Crystal; Space group; Theory; Cell volume V [Å³]; Number of atoms in the cell
K3Sc3TeSe5; Cm; r2SCAN; 652.4; 24